Calculated properties

PbHgS2 (C2) by HSE06+D3 => cell volume V 190.7 Å³, number of formula units Z 2
Hg4SSeTe2 (P3m1) by Stillinger-Weber (force field) => unit cell volume 478.6 Å³, number of formula units Z 2
La₂Zn₂O₅ (Pnma, orthorhombic) by r²SCAN+U => unit cell volume 500.0 Å³, number of formula units Z 4
ordered AlTa₀.₅Nb₀.₅O₄ (Cm, monoclinic) by GGA-PBE => unit cell volume 289.5 Å³, number of atoms in the cell 24
C17H22B10 (P-1) by HSE06+D3 => unit-cell volume 901.6 Å³, number of atoms in the cell 98
Cs₂Hg₃I₈ (Cm, monoclinic) by BLYP (remark: it relaxed far from the starting structure) => conventional cell volume 1646 Å³, number of formula units Z 2
In₅Ta₅O₄(CN₂)F₂₀ (P4mm, tetragonal) by HSE => conventional cell volume 1542 Å³, number of formula units Z 2
MnRuCo2Ge2 (P-3m1) by GGA-PBE => volume of the conventional unit cell (6 atoms) 76.11 Å³